Au2(O2)F6 [P-1]
functional: r²SCAN+rVV10
cell volume V: 568.4 Å³
number of formula units Z: 4

LaAgTiO4 [P4/nmm]
functional: r2SCAN
cell volume V (Z = 2): 187.2 Å³